Formula, Space group, System, Method, Remark, Result, measured
boron nitride (BN), F4̄3m, "gallium at the boron position, 1 of 27 replaced", GW (G0W0 from r2SCAN), -, computed widest gap near the Fermi level 5.894 eV; computed gap between filled and empty levels 5.894 eV, "undoped BN (cubic, F-43m): band gap = 6.1 eV"
ordered Ga₀.₇₅Al₀.₂₅P, C222₁, "indium at the aluminum position, 1 of 8 replaced", DFT-PBEsol, -, computed widest gap near the Fermi level 1.470 eV; computed gap between filled and empty levels 1.470 eV, -
CuSeO4, C2/c, -, DFT-HSE06, -, computed widest gap near the Fermi level 3.898 eV; computed gap between filled and empty levels 3.898 eV; largest spin moment on one atom 0.771 μB, "CuSeO4 (Pnma): ordered moment = 0.9 μB (for Cu, 7.2 K)"
silver tetracyanoborate (AgBC₄N₄), P4̄3m, -, DD-r2SCANH, -, computed widest gap near the Fermi level 8.172 eV; computed gap between filled and empty levels 8.172 eV, -
ordered Ga₀.₁₂₅Al₀.₈₇₅P, P4̄2m, -, r2SCAN+D3(BJ)-ATM, -, computed widest gap near the Fermi level 1.902 eV; computed gap between filled and empty levels 1.902 eV, -
S₄Se₃Zn₇, R3m, "tellurium at the selenium position (site 1 of 3), 1 of 9 replaced", DFT-HSE06, -, computed widest gap near the Fermi level 2.260 eV; computed gap between filled and empty levels 2.260 eV, -
monoclinic indium vanadate, C2/m, "iridium at the vanadium position (site 1 of 2), 1 of 4 replaced", DFT-PBEsol, -, computed widest gap near the Fermi level 0.715 eV; computed gap between filled and empty levels 0.715 eV, -
copper(I) tetracyanoborate (CuBC₄N₄), P4̄3m, -, DD-RSH-CAM, -, computed widest gap near the Fermi level 7.496 eV; computed gap between filled and empty levels 7.496 eV, -
ordered ZnS₀.₅Se₀.₃₇₅Te₀.₁₂₅, P3m1, "phosphorus at the sulfur position (site 3 of 4), 1 of 12 replaced", DFT-r2SCAN, -, computed widest gap near the Fermi level 1.365 eV; computed gap between filled and empty levels 0.000 eV, -
AgCl₃Co, -, "neutral cobalt vacancy in a sheet, 20-atom host supercell", DFT-HSE06, not the ground state, computed widest gap near the Fermi level 2.004 eV; net spin moment of the cell 11 μB; largest spin moment on one atom 2.659 μB, -
rock-salt barium oxide, -, "silicon at the oxygen position, 6.25% Si substitution", DD-r2SCANH, -, computed widest gap near the Fermi level 1.538 eV; computed gap between filled and empty levels 0.000 eV; net spin moment of the cell 2 μB; largest spin moment on one atom 0.500 μB, undoped BaO (Fm-3m): band gap = 4.2 eV (single crystal)
ordered Sn₀.₅Ge₀.₅Se₂, P4̄2c, -, DSH, -, computed widest gap near the Fermi level 1.888 eV; computed gap between filled and empty levels 1.888 eV, -